crystal & space group & system & functional & remark & result \\
\hline
1L-α-In$_{2}$Se$_{3}$ (tetrahedral In down) contacted by Mo(100) & - & - & r²SCAN+rVV10 & the sheet didn't stay whole & unrelaxed work of separation 5.188 J/m²; spacing 1.702 Å; work function of the contact 3.927 eV; change of vacuum level on adding the sheet 1.442 eV \\
NiCO$_{5}$ & P1 & ++−− spin pattern & LDA+U & - & net magnetic moment 0.00 μB/atom \\